Compound; Space group; Method; Remark; Result
Ni₃AgAl₆; P3̄m1, #164; r2SCAN; -; "volume of the unit cell 289.8 Å³; number of atoms in the cell 20"
SnGeP₄Te₈; C2/m, #12; r2SCAN+rVV10; -; volume of the unit cell (28 atoms) 752.5 Å³
LiCd; R3̄m, #166; PBEsol; -; "cell volume V (hexagonal axes) 112.3 Å³; number of formula units Z 3"
CrMoN₂; P6₃/mmc, #194; AM05; doubtful; "unit cell volume 70.42 Å³; number of atoms in the cell 8"
WSeTe; P6̄m2, #187; PBE+D3(BJ); -; volume of the conventional unit cell (Z = 2) 131.8 Å³
BiSiTe₃; P3̄1m, #162; r2SCAN+rVV10; -; "unit cell volume 336.6 Å³; number of atoms in the cell 10; volume per atom 33.66 Å³"
Rb₂SrSnTe₄; I4̄2m, #121; PET-MAD-S 1.6 (machine-learned potential); -; conventional cell volume (16 atoms) 632.8 Å³
V₅O₆; C2/c, #15; HSE06; -; "cell volume V (44 atoms) 450.1 Å³; volume per atom 10.23 Å³"
Ru₂NbAl; Fm3̄m, #225; r2SCAN; -; "unit cell volume 233.1 Å³; number of formula units Z 4; volume per atom 14.57 Å³"
PdPtSb; F4̄3m, #216; PBEsol; -; "unit cell volume (12 atoms) 233.5 Å³; volume per atom 19.45 Å³"
HfSnSi₂O₈; I4̄m2, #119; PBE; -; volume of the unit cell (Z = 2) 266.4 Å³
gamma-copper(I) iodide; -; r2SCAN; -; "volume of the unit cell 218.6 Å³; number of atoms in the cell 8"